Computed values

Compound & Case & Functional & Remark & E$_{mig}$ for diffusion in three dimensions [eV] \\
\hline
zinc blende GaAs & diffusion of arsenic-site sulfur via arsenic vacancies, q = -2 & hybrid DFT (HSE06) & this method missed its lab check & 3.06 \\